Simulation summary

- ordered WS1.5Se0.5 (Cm, monoclinic): PET-OMat-S+D3(BJ) (machine-learned potential) cell volume V 218.7 Å³, number of atoms in the cell 12, volume per atom 18.22 Å³
- ordered Hf0.25Ti0.75Sn2 (P422, tetragonal): optPBE-vdW cell volume V (12 atoms) 286.1 Å³